DFT results

[HSE06] Ce2ONS in P3m1: calculated bandgap = 0.96 eV